DFT results

## K2TcI6 (P21/c)
r2SCAN+rVV10 results
bulk modulus: 14 GPa

## Zn5Cu (P-62m)
r2SCAN results
elastic constant (C11): 174 GPa
elastic constant (C12): 66.0 GPa
elastic constant (C13): 73.3 GPa
elastic constant (C33): 214 GPa
elastic constant (C44): 71.4 GPa

## C14H18CuN4O14 (P-1)
r2SCAN+rVV10 shifted to the HSE06 gap results
onset of direct absorption at 1 per μm: 5.44 eV
calculated onset above band gap: 1.06 eV
onset of direct absorption at 10 per μm: 6.53 eV
direct absorption at 589 nm: 0.00 per μm
efficiency of an ideal solar cell 0.5 μm thick by direct absorption: 0.0 %

## Al3NiSc3Ge2 (P-62m), (0001) surface plane, terminated by Al3Ge2 over Sc3Ni
r2SCAN results
work function: 4.87 eV

## GaAu2Sc (P6_3/mmc)
r2SCAN results
quadrupole coupling size (Ga): 42.8 MHz
highest NQR line (Ga): 21.4 MHz

## Al2CoTa (P4/mmm)
r2SCAN results
plasma frequency: 4.06 eV
rms Fermi velocity: 4.31 ×10⁵ m/s
resistivity times mean free path: 14.6 ×10⁻¹⁶ Ω m²
lowest plasma frequency: 2.82 eV
highest plasma frequency: 4.56 eV
resistivity times mean free path along best axis: 11.7 ×10⁻¹⁶ Ω m²

## BiCuAg (C2/m)
PBEsol results
density of states within about 0.2 eV of the Fermi level: 0.407 states/eV per atom
shear modulus (Hill average): 17.51 GPa
Young's modulus (Hill average): 48.06 GPa
Poisson's ratio (Hill average): 0.373
longitudinal speed of sound in a polycrystal: 2.878 km/s
transverse speed of sound in a polycrystal: 1.296 km/s

## YBiB15C11N15H26Te3 (P1)
r2SCAN+rVV10 results
density: 2.73 g/cm³
energy above competing phases: 21 meV/atom
cohesive energy: 5.27 eV/atom

## MgIn2Se2Te2 (C2)
HSE06 results
calculated band gap: 1.87 eV

## Ca3Ni4Cu4 (I-42m)
BLYP results
density of states within about 0.4 eV of the Fermi level: 0.634 states/eV per atom

## C15 ScIr2 (Fd-3m)
r2SCAN results
calculated band gap with spin-orbit coupling: 0.00 eV
measured: band gap = 0 eV (C15, a metal, no gap)

## PbMg8Cd7O16 (P-1)
r2SCAN results
electronic permittivity by r2SCAN: 4.43

## MoVSc2O6 (R3), at 300 K
r2SCAN+U results
median free path (heat carriers): 61 nm
median speed (heat carriers): 3.8 km/s
median lifetime (heat carriers): 12 ps

## NaTlF4 (P4/mmm)
r2SCAN+rVV10 results
shear modulus: 33 GPa
Young's modulus: 86 GPa

## SnBa2S5 (P2_1/c)
r2SCAN+rVV10 results
nearest neighbours (S–S): 2.10 Å
nearest neighbours (Sn–S): 2.37 Å
nearest neighbours (Ba–S): 3.15 Å

## NpAgRbTe3 (Cmcm)
r2SCAN+rVV10 results
volume: 33.7 Å³/atom

## Cs3Ge2Br4Cl3 (Imm2)
r2SCAN+rVV10 results
electron effective mass: 0.23 m_e

## AgHfSc2 (P4/mmm)
r2SCAN results
volume: 21.5 Å³/atom

## Co2La5B6 (R-3m)
r2SCAN results
permittivity at 633 nm (ε1): 7.6
permittivity at 633 nm (ε2): 31

## Ba6As3S (P2_1/c)
r2SCAN+rVV10 results
formation energy: -1.43 eV/atom

## PdPtCa4 (C2/m)
PET-OMat-S (machine-learned potential) results
lowest optical phonon at the zone centre (negative if imaginary): 17.85 cm⁻¹

## ZrReSi (P-62m)
OFR2 results
remark: doubtful: it includes the strain energy of another functional's geometry
formation energy: -0.79 eV/atom

## W4O24P5 (Cc)
r2SCAN+U shifted to the HSE06 gap results
calculated onset above band gap: 0.02 eV
onset of direct absorption at 10 per μm: 3.84 eV
direct absorption at 589 nm: 0.00 per μm
efficiency of an ideal solar cell 0.5 μm thick by direct absorption: 9.5 %

## L10 CuAu (P4/mmm), -0.8% uniaxial strain along [110]
HSE06 results
density of states within about 0.2 eV of the Fermi level: 0.232 states/eV per atom